First-principles data

We ran r2SCAN on orthorhombic Ba4Cu3Ag in Pmm2 and found that its interband ε2 at 0.5 eV is 32, its interband ε2 at 0.75 eV is 37, its interband ε2 at 1 eV is 28, its interband ε2 at 1.25 eV is 19, its interband ε2 at 1.5 eV is 18 and its interband ε2 at 2 eV is 9.1.
When face-centered cubic Sm is calculated with r2SCAN, the interband ε2 at 0.5 eV is 32, the interband ε2 at 0.75 eV is 35, the interband ε2 at 1 eV is 37, the interband ε2 at 1.25 eV is 39, the interband ε2 at 1.5 eV is 27 and the interband ε2 at 2 eV is 17.
We ran r2SCAN on Pd2Ge in I4/mmm and found that its interband ε2 at 3 eV is 9.1 and its interband ε2 at 5 eV is 5.9.
When orthorhombic Sr6PdPt in Amm2 is calculated with r²SCAN+rVV10, the interband ε2 at 0.5 eV is 65, the interband ε2 at 0.75 eV is 47, the interband ε2 at 1 eV is 29, the interband ε2 at 1.25 eV is 18, the interband ε2 at 1.5 eV is 15 and the interband ε2 at 2 eV is 7.8.
We ran r2SCAN on tetragonal V2FeRu3 in P4/mmm and found that its interband ε2 at 3 eV is 36 and its interband ε2 at 5 eV is 11.
When tetragonal Sr2MgPd4P3 in P-4m2 is calculated with r2SCAN, the interband ε2 at 0.5 eV is 54, the interband ε2 at 0.75 eV is 26, the interband ε2 at 1 eV is 23, the interband ε2 at 1.25 eV is 16, the interband ε2 at 1.5 eV is 15 and the interband ε2 at 2 eV is 10.
We ran r2SCAN on Y2NbIr4Ge3 in P-4m2 and found that its interband ε2 at 3 eV is 16 and its interband ε2 at 5 eV is 11.
When monoclinic Cu2ScSe3 in C2/m is calculated with r2SCAN, the interband ε2 at 3 eV is 6.6 and the interband ε2 at 5 eV is 5.2.
We ran r2SCAN on monoclinic YMgRhSi2 in C2/m and found that its interband ε2 at 3 eV is 13 and its interband ε2 at 5 eV is 8.5.
We ran r2SCAN on Ca3Pd8Ag in R3m and found that its interband ε2 at 0.5 eV is 59, its interband ε2 at 0.75 eV is 48, its interband ε2 at 1 eV is 41, its interband ε2 at 1.25 eV is 33, its interband ε2 at 1.5 eV is 25 and its interband ε2 at 2 eV is 15.
When monoclinic Sb3Se4 in C2/m is calculated with r²SCAN+rVV10, the interband ε2 at 3 eV is 21 and the interband ε2 at 5 eV is 4.1.
When Ti2GaSi in Amm2 is calculated with r2SCAN, the interband ε2 at 3 eV is 13 and the interband ε2 at 5 eV is 9.4.